Computed values

| crystal | symmetry | observed | theory | remark | bulk modulus B [GPa] |
|---|---|---|---|---|---|
| CoAlGeO5 | P-1 | - | DFT-r2SCAN | - | 180 |
| MgHf₂Zr₃N₆ | C2/m | - | DFT-r2SCAN | - | 250 |
| Ni6GeSiB | P-6 | - | DFT-r2SCAN | - | 221 |
| ScCo₂Ga₃ | Cmcm | - | DFT-r2SCAN | - | 115 |
| Ba₂ZrTiN₄ | P4mm | - | DFT (LDA) | - | 119 |
| FeIr₃Zn₂ | Cmmm | - | DFT-r2SCAN | - | 240 |
| Ti6AgBi | Amm2 | - | DFT-r2SCAN | - | 106 |
| MgCdPb₂O₄ | Pmm2 | - | SevenNet-0+D3(BJ) (machine-learned potential) | doubtful: it relaxed to a cell whose proportions differ from the given one's by over 8% | 31 |
| hcp cadmium | P6₃/mmc | bulk modulus = 44.8 GPa (isothermal, piston-cylinder compression) | revTPSS | - | 61 |
| C₃H₁₀N₉NaO₅ | Pc | - | r2SCAN+rVV10 | - | 27 |
| K₃Nd(C₂O₄)₃·3H₂O | P1̄ | - | r2SCAN+rVV10 | - | 31 |
| GaSnMoO₆ | P4₂nm | - | r2SCAN+U | - | 227 |
| Pt₂TiAl | Pmmm | - | DFT-r2SCAN | - | 204 |
| barium azide | P2₁/m | bulk modulus = 42 GPa | PET-OMat-S (machine-learned potential) | - | 33 |
| La5Pb3Se | P63/mcm | - | DFT-r2SCAN | - | 53 |
| LaAuAl₄Si₂ | R3̄m | - | DFT-r2SCAN | - | 91 |